Simulation summary

| Compound | Space group | Functional | Result |
|---|---|---|---|
| Cr6RuIr5 | Immm | r²SCAN | 3d orbital population per Cr atom (occupied states) 5.0; occupied Cr 3d band centre relative to EF -2.03 eV; 4d orbital population per Ru atom (occupied states) 7.3; occupied Ru 4d band centre relative to EF -2.61 eV; 5d orbital population per Ir atom (occupied states) 7.9; occupied Ir 5d band centre relative to EF -3.28 eV |
| triclinic ZnSb (zinc antimonide) | P-1 | r²SCAN+rVV10 | 3d orbital population per Zn atom (occupied states) 10; occupied Zn 3d band centre relative to EF -7.70 eV; 5s orbital population per Sb atom (occupied states) 1.8; occupied Sb 5s band centre relative to EF -9.68 eV; 5p orbital population per Sb atom (occupied states) 4.0; occupied Sb 5p band centre relative to EF -3.05 eV |
| tetragonal PrCo₂As₂ (praseodymium cobalt arsenide) | I4/mmm | r²SCAN | 4p orbital population per As atom (occupied states) 3.7; occupied As 4p band centre relative to EF -4.54 eV |
| orthorhombic Sr-Ca-Pt compound SrCaPt₁₀ | Pmmm | r²SCAN | 5d orbital population per Pt atom (occupied states) 9.0; occupied Pt 5d band centre relative to EF -3.20 eV |
| trigonal Tl₂GeF₆ | P-3m1 | r²SCAN | 4p orbital population per Ge atom (occupied states) 0.7; DOS-weighted average of E − E_VBM over occupied Ge 4p states -4.65 eV; 2p orbital population per F atom (occupied states) 5.6; DOS-weighted average of E − E_VBM over occupied F 2p states -2.61 eV |
| monoclinic Hf₄PTe₅ | C2/m | r²SCAN+rVV10 | 5d orbital population per Hf atom (occupied states) 3.1; occupied Hf 5d band centre relative to EF -3.10 eV; 3p orbital population per P atom (occupied states) 3.7; occupied P 3p band centre relative to EF -4.64 eV; 5s orbital population per Te atom (occupied states) 1.7; occupied Te 5s band centre relative to EF -11.39 eV |
| monoclinic C₈H₇KO₂Se | P2₁/c | r²SCAN+rVV10 | 3p orbital population per K atom (occupied states) 6.0; DOS-weighted average of E − E_VBM over occupied K 3p states -12.77 eV; 1s orbital population per H atom (occupied states) 0.7; DOS-weighted average of E − E_VBM over occupied H 1s states -6.16 eV; 2p orbital population per C atom (occupied states) 2.7; DOS-weighted average of E − E_VBM over occupied C 2p states -5.55 eV |
| monoclinic AgCd₂GaSe₂S₂ | Pm | r²SCAN+rVV10 | 4p orbital population per Ga atom (occupied states) 1.6; 4p orbital population per Se atom (occupied states) 4.9; occupied Se 4p band centre relative to EF -3.41 eV; 3p orbital population per S atom (occupied states) 5.0; occupied S 3p band centre relative to EF -3.61 eV |
| monoclinic Ba₂FeV₂O₉ (barium iron vanadium oxide) | P2₁/m | r²SCAN+U | 5p orbital population per Ba atom (occupied states) 5.9; DOS-weighted average of E − E_VBM over occupied Ba 5p states -10.09 eV; 3d orbital population per Fe atom (occupied states) 5.6; DOS-weighted average of E − E_VBM over occupied Fe 3d states -5.77 eV; 3d orbital population per V atom (occupied states) 3.0; DOS-weighted average of E − E_VBM over occupied V 3d states -2.93 eV |
| monoclinic Y-Ga-Al compound Y₃Ga₄Al₇ | C2/m | r²SCAN | 3p orbital population per Al atom (occupied states) 2.0; occupied Al 3p band centre relative to EF -4.20 eV |
| monoclinic Ni-Zn-Sn compound Ni₄ZnSn | C2/m | r²SCAN | 3d orbital population per Ni atom (occupied states) 9.0; occupied Ni 3d band centre relative to EF -1.69 eV; 3d orbital population per Zn atom (occupied states) 9.9; occupied Zn 3d band centre relative to EF -7.54 eV; 5s orbital population per Sn atom (occupied states) 1.5; occupied Sn 5s band centre relative to EF -8.77 eV |
| monoclinic PbGaCl₃ (lead gallium chloride) | C2/m | r²SCAN+rVV10 | 6s orbital population per Pb atom (occupied states) 2.0; DOS-weighted average of E − E_VBM over occupied Pb 6s states -6.41 eV; 6p orbital population per Pb atom (occupied states) 1.2; 4s orbital population per Ga atom (occupied states) 1.9; DOS-weighted average of E − E_VBM over occupied Ga 4s states -2.43 eV; 4p orbital population per Ga atom (occupied states) 0.8 |